Crystal; Symmetry; Method; Result
Ca3W3N5; P-1; r²SCAN; "plasma frequency 1.52 eV; rms Fermi velocity 2.55 ×10⁵ m/s; resistivity times mean free path 58.1 ×10⁻¹⁶ Ω m²; lowest plasma frequency 0.80 eV; highest plasma frequency 1.94 eV; resistivity times mean free path along best axis 38.6 ×10⁻¹⁶ Ω m²"
trigonal Ba₃SrZr₂Nb₂O₁₂; No. 147; HSE06; computed least direct gap 2.08 eV
orthorhombic Ag₅Sb; No. 65; r²SCAN; "permittivity at 633 nm (ε1) -8.6; permittivity at 633 nm (ε2) 15"
tetragonal Rb₂ZnH₄; No. 139; r²SCAN; computed smallest direct gap 2.599 eV